First-principles data

According to r2SCAN+rVV10, YZnInTe3 (Cmcm) has an energy above the hull (EAH) of 37 meV atom⁻¹, an energy of cohesion of 3.61 eV atom⁻¹, a crystallographic density Dx of 5.85 g/cm³ and a DFT+SOC formation energy of -0.907 eV atom⁻¹.

At the SevenNet-l3i5 (machine-learned potential) level, Fe3CoNi4 (P4/mmm) shows a lowest ω_opt(Γ) (< 0 if imaginary) of 80.93 cm^-1.

According to r2SCAN, ErRhGa (Pnma) has an elastic shear modulus of 32.3 GPa, a Young's modulus E of 89.2 GPa, a negative ratio of transverse to axial strain of 0.38, a crystallographic density Dx of 10.3 g/cm³, a bulk modulus under hydrostatic loading of 123 GPa and a universal anisotropic index of 1.4.

According to r2SCAN and r2SCAN+rVV10, CaGeTe2 (Pm) has a maximum Pockels coefficient r_max of 53.3 pm/V, a maximum electro-optic figure of merit n³r of 2738 pm/V and a maximum electro-optic figure of merit n³r/ε (ε along the field) of 80.4 pm/V.

According to r2SCAN, GdCu2In (Fm-3m) has an elastic shear modulus of 40.1 GPa, a Young's modulus E of 105 GPa, a negative ratio of transverse to axial strain of 0.31, a crystallographic density Dx of 9.08 g/cm³, a bulk modulus under hydrostatic loading of 91.7 GPa and a universal anisotropic index of 0.05.

At the r2SCAN level, an I-on-O substitution in amorphous O0.6667Zr0.3333 (mean over sites) (remark: the same calculation in HSE06 failed its lab check; a learned potential made the glass) shows an E(1+/0) - E_VBM of 3.52 eV, an E(0/1−) - E_VBM of 3.76 eV and an E(1+/1−) - E_VBM of 3.64 eV.

At the r2SCAN+U level, CrSbO4 (Cmmm) shows a mean Cr spin magnetic moment including the spin polarization it induces of 3 μ_B.

According to r2SCAN+rVV10, orthorhombic RuB2(110)/cubic Au(100) has a work of separation of 2.76 J m⁻², a minimum interfacial distance of 2.16 Å and a work function of the film minus that of the substrate of 0.120 eV.

According to HSE06, TmPd2Sn (Fm-3m) has a calculated band gap Eg of 0.0 eV. In the lab, it shows a band gap of 0 eV (D0_3 (BiF3 type), a metal, no gap).

At the HSE06 level, γ-Ag3SI shows a calculated band gap Eg of 1.5 eV. In the lab, Ag3SI (β, Pm-3m) shows an optical gap of 1.11 eV (298 K, annealed, photoacoustic spectroscopy).

According to r2SCAN, Ba2Pt6BP (R-3m) has an interband contribution to ε2 at 0.5 eV of 88, an interband contribution to ε2 at 0.75 eV of 44, an interband contribution to ε2 at 1 eV of 19, an interband contribution to ε2 at 1.25 eV of 17, an interband contribution to ε2 at 1.5 eV of 18 and an interband contribution to ε2 at 2 eV of 21.

According to HSE06, ordered Cd0.6Hg0.4Se (R3m) has a calculated maximum gap around the Fermi energy of 0.667 eV and a calculated HOMO-LUMO gap of 0.667 eV.